DFT results

Crystal  Symmetry  Theory  Result
Sn2TlCsF6  Amm2  r2SCAN+rVV10 shifted to the HSE06 gap  lowest photon energy with direct absorption coefficient α_dir ≥ 1 μm⁻¹ 4.18 eV; computed absorption edge offset above Eg 0.56 eV; lowest photon energy with direct absorption coefficient α_dir ≥ 10 μm⁻¹ 4.45 eV; direct absorption coefficient at 589 nm 0.00 per μm; photovoltaic efficiency limit of a 0.5 μm film from direct optical transitions 0.0 %
C10H12CuN4O6  P-1  r2SCAN+rVV10 shifted to the HSE06 gap  lowest photon energy with direct absorption coefficient α_dir ≥ 1 μm⁻¹ 3.64 eV; computed absorption edge offset above Eg 0.00 eV; direct absorption coefficient at 589 nm 0.00 per μm; photovoltaic efficiency limit of a 0.5 μm film from direct optical transitions 0.3 %